Computed values

ZrTa<sub>2</sub>PdZn<sub>2</sub> (I4mm, tetragonal) by DFT-PBEsol (remark: doubtful: the cell and its end members may not have kept one structure) -> excess enthalpy over a mechanical mixture of P4/mmm Zr<sub>3</sub>PdZn<sub>2</sub> and P4/mmm Ta<sub>3</sub>PdZn<sub>2</sub> 19.72 meV/atom